Calculated properties

rhombohedral K₈O₆Pu [R3̄] / r2SCAN+rVV10 / mean Bader charge (K): 0.69 e / mean Bader charge (Pu): 2.57 e / mean Bader charge (O): -1.25 e
tetragonal B₂LaNRh₂ [I4/mmm] / DFT (r2SCAN) / volume: 12.6 Å³ per atom
monoclinic ClF₅NRe [P2₁/m] / hybrid DFT (HSE06) / calculated band gap: 3.15 eV
trigonal S₃Ti₂ [P3̄1c] / DFT (r2SCAN) / field gradient Vzz (S): 1.38 ×10²¹ V/m² / field gradient's asymmetry (S): 0.72 / quadrupole coupling size (S): 2.31 MHz / highest NQR line (S): 1.25 MHz
Fe(110) on GaN(10−10) (wurtzite structure) / r2SCAN+rVV10 (remark: this method failed its lab check) / work of separation: 2.68 J/m² / work of adhesion (at most twice the metal's surface energy): 2.68 J/m² / contact angle: 93 degrees
orthorhombic Ni₂TaTe₂ [Pnma] / r2SCAN+rVV10 / interband ε2 (0.5 eV): 8.1 / interband ε2 (0.75 eV): 8.0 / interband ε2 (1 eV): 13 / interband ε2 (1.25 eV): 20 / interband ε2 (1.5 eV): 20 / interband ε2 (2 eV): 15
Ge2Si [Cmcm] / DFT (r2SCAN) / bulk modulus: 71 GPa
triclinic ordered Mg₀.₂₅Cd₀.₃₇₅Hg₀.₃₇₅Se₀.₂₅Te₀.₇₅ [P1] / PBEsol+D3(BJ) (remark: doubtful: it includes the strain energy of another functional's geometry) / energy of formation: -0.26 eV per atom
trigonal Ba₃CdO₉Ta₂ [P3̄m1], Ti_Ta / r2SCAN with HSE06 band edges / emission width at 300 K (electron capture at charge 0): 0.75 eV
tetragonal Al₂As₂GaSb [I4̄m2] / evGW@r2SCAN / calculated smallest direct gap: 2.125 eV
tetragonal In₂Te₄Zn [P4̄2m], hole carriers / r2SCAN + spin-orbit coupling (remark: The undoped crystal's own electrons and holes change the coefficient by 10 μV/K or more up to 10¹⁸ per cm³ at 900 K, and the second set's often at heavier doping and lower temperature too. Those values hang on the gap, and on giving electrons and holes the same relaxation time. r2SCAN usually makes a gap too narrow. HSE06 gives these bands a gap of 1.23 eV) / highest power factor over relaxation time (300 K): 6.1 ×10¹⁰ W/(m K² s) / highest power factor over relaxation time (600 K): 22 ×10¹⁰ W/(m K² s) / highest power factor over relaxation time (900 K): 42 ×10¹⁰ W/(m K² s)
hexagonal O₂SSc₂ [P6₃/mmc], n-type conduction / r2SCAN + spin-orbit coupling / highest power factor over relaxation time (300 K): 7.8 ×10¹⁰ W/(m K² s) / highest power factor over relaxation time (600 K): 21 ×10¹⁰ W/(m K² s) / highest power factor over relaxation time (900 K): 35 ×10¹⁰ W/(m K² s)